Calculations on RuRh4 (R-3m) with DFT (r2SCAN) yield an E_f of 0.01 eV atom⁻¹.
With PBEsol+D3, we obtain for PbLi2SSe2 (Cmc2_1) an E_f of -0.68 eV atom⁻¹.
With DFT (r2SCAN), we obtain for AlPu2Si2 (Immm) an E_f of -0.56 eV atom⁻¹.
Calculations on UBrCl4 (P-1) with r²SCAN+rVV10 yield an E_f of -1.85 eV atom⁻¹.